First-principles data

Q: What does a learned potential give for Si-La-O glass (cation ratio Si:La = 94:6)?
A: The density is 2.437 g/cm³, the number density is 65.866 atoms/nm³ and the mean coordination of the cations is 4.109.

Task: estimate the r²SCAN+rVV10 result for InPtS4 in No. 147.
Answer: density 5.32 g/cm³

Task: estimate the r²SCAN+rVV10 result for lanthanum hafnium bismuth oxide glass (La0.5Hf0.28Bi0.22O1.64) (remark: a learned potential made the glass).
Answer: density 7.529 g/cm³, Young's modulus 75.4 GPa, mean coordination of the cations 6.11, mean bond length 2.336 Å and formation energy -3.22 eV/atom

Q: What does r2SCAN meta-GGA give for non-crystalline Co-Y (11 at.% Y, balance Co) (remark: a learned potential made the glass)?
A: The density is 8.036 g/cm³ and the formation energy is 0.055 eV/atom.

Q: What does r²SCAN+rVV10 give for InBi4Se7 in No. 164?
A: The density is 7.34 g/cm³, the energy above competing phases is 39 meV/atom, the cohesive energy is 3.08 eV/atom and the states at Fermi level is 0.63 per eV per atom.

Task: estimate the r²SCAN+rVV10 result for Bi3Zr2Sc3 in No. 193.
Answer: density 8.18 g/cm³, cohesive energy 4.68 eV/atom and states at Fermi level 0.454 per eV per atom

Task: estimate the revTPSS result for Zn2Cu3Ni in No. 123.
Answer: density 9.04 g/cm³ and states at Fermi level 0.30 per eV per atom

Q: What does r2SCAN meta-GGA give for Y2GeSi2 in No. 71?
A: The density is 4.909 g/cm³, the mean distance to the nearest neighbour is 2.695 Å, the lattice constant a is 4.022 Å, the lattice constant b is 6.142 Å and the lattice constant c is 8.398 Å.